Calculated properties

Calculations on Sn2As2Te5 (P-3m1) with r2SCAN+rVV10 yield an energy of formation of -0.1 eV per atom.
With rVV10, we obtain for Zn3PdRh2 (P4/mmm) (remark: doubtful: it includes the strain energy of another functional's geometry) an energy of formation of -0.4 eV per atom.
With r2SCAN, we obtain for ZnF2 (Fm-3m) an energy of formation of -2.5 eV per atom. Experiment gives ZnF2 (P42/mnm) a formation enthalpy of -764.4 kJ/mol (298 K, fluorine bomb calorimetry).
With r2SCAN+rVV10, we obtain for SnCa2Se3 (P-3m1) an energy of formation of -1.7 eV per atom.
Calculations on Ni2Nb9S6 (P-62m) with r2SCAN yield an energy of formation of -0.9 eV per atom.
Calculations on SnV4Se8 (F-43m) with r2SCAN yield an energy of formation of -0.9 eV per atom.
With BEEF-vdW, we obtain for MoGeO2 (R-3m) (remark: doubtful: it includes the strain energy of another functional's geometry) an energy of formation of -1.2 eV per atom.
With r2SCAN, we obtain for ZrBe2N2 (P6_3/mmc) an energy of formation of -1.3 eV per atom.
With revPBE+D3, we obtain for C14 HfAl2 (P63/mmc) an energy of formation of -0.5 eV per atom.
Calculations on In4BAs3Sb2 (Cm) with r2SCAN+D3(BJ)+SOC (remark: doubtful: it includes the strain energy of another functional's geometry) yield an energy of formation of -0.1 eV per atom.
Calculations on AgTa3 (Pm-3n) with r2SCAN+SOC (remark: doubtful: it includes the strain energy of another functional's geometry) yield an energy of formation of 0.3 eV per atom.
Calculations on NbIn2Sn (P-1) (no spin) with r2SCAN yield an energy of formation of -0.1 eV per atom.
With r2SCAN, we obtain for TiHf3K4S8 (R-3m) an energy of formation of -1.7 eV per atom.
Calculations on AlRb2H5 (Pnma) with r2SCAN yield an energy of formation of -0.3 eV per atom.
Calculations on SnSiP2 (I-42d) with LAK (remark: doubtful: it includes the strain energy of another functional's geometry) yield an energy of formation of 0.1 eV per atom.
With r2SCAN+rVV10, we obtain for In4ZnCdO8 (R3m) an energy of formation of -1.7 eV per atom.
With PBEsol, we obtain for BaIrAlO6 (P-31m) an energy of formation of -1.7 eV per atom.
Calculations on Pt6Pd (C2/m) with PBEsol yield an energy of formation of 0.0 eV per atom.
With WC, we obtain for RbCs3Te4 (Pm) (remark: doubtful: it includes the strain energy of another functional's geometry) an energy of formation of -0.8 eV per atom.
Calculations on MnGeBO5 (Pnnm) with r2SCAN+U yield an energy of formation of -2.1 eV per atom.
With r2SCAN, we obtain for SnZn2AuCa (I4mm) an energy of formation of -0.4 eV per atom.
With r2SCANh, we obtain for β-AgI (P63mc) an energy of formation of -0.4 eV per atom. Experiment gives it a formation enthalpy of -61.8 kJ/mol (iodargyrite, 298 K).
With r2SCAN, we obtain for RhPd3O6 (Cmmm) an energy of formation of -0.6 eV per atom.
With BEEF-vdW, we obtain for Au2InSb (R-3m) an energy of formation of -0.1 eV per atom.